DFT results

According to DFT-PBEsol, Mg4S2SeTe (Amm2, #38) has an atomic volume of 25.9 Å^3/atom.

According to hybrid DFT (HSE06), MnZrSnSe3 (Cmcm) has a calculated energy band gap of 0.00 eV.

At the DFT (r2SCAN) level, Ca2Ni2Rh3B4 (Fmmm, #69) shows an elastic stiffness C44 of 82.9 GPa, an elastic stiffness C55 of 77.0 GPa and an elastic stiffness C66 of 33.5 GPa.

According to DFT (r2SCAN), YScTi2Ge2 (P4mm, #99) has an electric field gradient Vzz at Ti of -0.32 ×10²¹ V/m², a quadrupole asymmetry parameter for titanium of 0.22, a magnitude of CQ(Ti) of 1.91 MHz and a highest Ti NQR frequency of 0.408 MHz.

According to r2SCAN+U, RbPuGe2Cl8 (P-1, #2) has an electric field gradient Vzz at Rb of -4.25 ×10²¹ V/m², a quadrupole asymmetry parameter for rubidium of 0.30, a magnitude of CQ(Rb) of 13.7 MHz, a highest Rb NQR frequency of 6.96 MHz, an electric field gradient Vzz at Ge of -12.9 ×10²¹ V/m² and a quadrupole asymmetry parameter for germanium of 0.51.

According to DFT (r2SCAN), KRuV2O8 (C2/m, #12) has an energy above hull (E_hull) of 16 meV atom⁻¹, a cohesive energy per atom of 5.35 eV atom⁻¹ and a crystallographic density Dx of 3.29 g/cm^3.

At the vdW-DF-cx level, iron disilicide (Cmce, #64) shows a spin magnetic moment μS on the iron atom of 0.00 μB.

According to DFT (r2SCAN), Ni5Si2 (Cccm, #66) has an elastic stiffness C44 of 47.1 GPa, an elastic stiffness C55 of 28.0 GPa and an elastic stiffness C66 of 106 GPa.

At the r2SCAN+rVV10 level, P42/nmc ZrO2(100) on P63mc GaN(11-20) shows a work of separation of 1.46 J/m2, a minimum distance across the interface d_min of 1.90 Å and an interface dipole of -1.67 eV.

According to r2SCAN+rVV10, the SrCl2(111)/AgGaSe2(110) interface has a work of separation of 0.267 J/m2, a minimum distance across the interface d_min of 2.39 Å and an interface dipole of -0.618 eV.

At the DFT (r2SCAN) level, Mg7Cu (P-6m2, #187) shows a Cu 3d PDOS per atom integrated over occupied states of 9.9 and a mean energy of the filled copper 3d states measured from the Fermi level of -2.84 eV.

According to DFT (r2SCAN), CaMg3Ga (P21/m, #11) has an elastic stiffness C46 of -1.6 GPa.

According to DFT-PBEsol, KTP-type RbTiPO5 (at 10 GPa) has a longest P bond length in the first coordination shell of 1.544 Å and a relative volume variation of -9.322 %.

According to r2SCAN+rVV10, Ca8Bi5P (I-4, #82) has a density of electronic states at εF of 0.60 per eV per atom.

According to DFT (r2SCAN), the Mössbauer signal from 121Sb nuclei in Ca5Sn2Sb (I4/mcm, #140) has an antimony isomer shift referenced to InSb of 1.24 mm/s and a quadrupole asymmetry parameter for antimony of 0.00.

According to Stillinger-Weber (force field), Hg3ZnSTe3 (R3m, #160) has a polycrystalline shear modulus in the Voigt-Reuss-Hill approximation of 16.51 GPa, a polycrystalline Young's modulus (Hill) of 44.58 GPa, an elastic stiffness c11 of 74.06 GPa, an elastic stiffness c12 of 38.39 GPa, an elastic stiffness c13 of 36.55 GPa and an elastic stiffness c33 of 75.44 GPa.